When ZnAg$_2$SiTe$_3$S in P1, #1 is calculated with HSE06, the unit cell volume (8 atoms) is 220.9 Å³ and the volume per atom is 27.61 Å³.

When C$_2$H$_8$ClN$_5$O in P-1, #2 is calculated with rVV10, the volume of the unit cell is 322.6 Å³, the number of atoms in the cell is 34 and the volume per atom is 9.489 Å³.

We ran mBEEF on Cs$_2$CdHgSb$_2$ in P-6m2, #187 and found that its volume of the conventional unit cell is 248.9 Å³, its number of atoms in the cell is 6 and its volume per atom is 41.49 Å³.

When NaPb$_2$ICl$_4$ in C2/m, #12 is calculated with r2SCAN+rVV10, the unit cell volume is 441.1 Å³, the number of atoms in the cell is 16 and the volume per atom is 27.57 Å³.

When InAl3S4 in P63mc is calculated with HSE06+D3, the conventional cell volume is 370.4 Å³ and the number of formula units Z is 2.

When PdPtAgGa in I4/mmm, #139 is calculated with r2SCAN+D3(BJ)+SOC, the cell volume is 239.9 Å³, the number of formula units Z is 4 and the volume per atom is 15.00 Å³.

When Zn$_4$InAlO$_7$ in P6$_3$/mmc, #194 is calculated with PBE, the conventional cell volume is 312.2 Å³ and the number of atoms in the cell is 26.

When ScGaSe₂Te in R3m, No. 160 is calculated with PBE+D3(BJ), the unit cell volume (hexagonal axes, 15 atoms) is 363.4 Å³.

When SrIrCu$_2$ in R3m, #160 is calculated with r2SCAN, the cell volume V (hexagonal axes, Z = 3) is 246.1 Å³.

We ran r2SCAN+rVV10 on ZrSe3 in P21/m and found that its unit cell volume (8 atoms) is 193.1 Å³ and its volume per atom is 24.13 Å³.

When KNiF3 in P4/mmm is calculated with PBEsol, the cell volume (5 atoms) is 63.58 Å³.

When Zn$_2$HfSe$_4$ in I-42m, #121 is calculated with MS1, the conventional cell volume is 370.0 Å³ and the number of atoms in the cell is 14.